| crystal | symmetry | theory | result |
|---|---|---|---|
| Zn2IrRh | Cm | r2SCAN | elastic stiffness constant C46 6.2 GPa |
| InZn6Ca12 | Im-3 | r2SCAN | elastic stiffness constant C11 48.3 GPa; elastic stiffness constant C12 17.0 GPa; elastic stiffness constant C44 16.0 GPa |